Pt2WO5 (space group P1) / r2SCAN / highest magnetic moment on any atom 0.25 μB / spontaneous magnetization 0.00 T / modulus of the electron spin polarization P(E$_{F}$) 7 % / magnetic energy difference ΔE = E$_{other}$ − E$_{FM}$ (lowest-energy other order) -4 meV per magnetic atom
MnRh (space group Pm-3m) / r2SCAN (remark: the magnetic order is undecided) / highest magnetic moment on any atom 3.90 μB / spontaneous magnetization 0.00 T / modulus of the electron spin polarization P(E$_{F}$) 0.00 % / magnetic energy difference ΔE = E$_{other}$ − E$_{FM}$ (lowest-energy other order) -1 meV per magnetic atom; vs observed: MnRh (tetragonal CuAu (L1_0) type, P4/mmm): ordered moment 2.3 μB (for Mn, 77 K, neutron diffraction)